Q: What does SevenNet-l3i5 (machine-learned potential) give for rhenium at the strontium position (Re_{Sr}) in tetragonal SrTiO3 (I4/mcm, tetragonal) (site fraction 1/8)?
A: The ΔE_sub is 9.72 eV.

Q: What does GGA-PBEsol give for iridium at the vanadium position (Ir_{V}) in V3Co (Pm-3n, cubic) (site fraction 1/24)?
A: The ΔE_sub is -0.58 eV.